{"compound": "TaSiCSn", "space_group": "Pmm2", "system": "at a pressure of 10 GPa", "method": "r²SCAN", "mean density of states in a window of roughly ±0.2 eV centred on E_F [states/eV per atom]": 0.474, "average electron speed at the Fermi level [10⁵ m/s]": 4.343}
{"compound": "PtRu2", "space_group": "P-3m1", "method": "PW91+SOC", "mean density of states in a window of roughly ±0.2 eV centred on E_F [states/eV per atom]": 1.022, "average electron speed at the Fermi level [10⁵ m/s]": 5.066}
{"compound": "C15 CaPd2", "space_group": "Fd-3m", "method": "GGA-PBEsol", "mean density of states in a window of roughly ±0.2 eV centred on E_F [states/eV per atom]": 0.579, "G_VRH [GPa]": 43.74, "isotropic Young's modulus in the Voigt–Reuss–Hill (VRH) scheme [GPa]": 115.8, "C11 [GPa]": 153.1, "C12 [GPa]": 87.31, "C44 [GPa]": 52.93}
{"compound": "LaAu2B2", "space_group": "I4/mmm", "method": "GGA-PBE", "mean density of states in a window of roughly ±0.2 eV centred on E_F [states/eV per atom]": 0.315}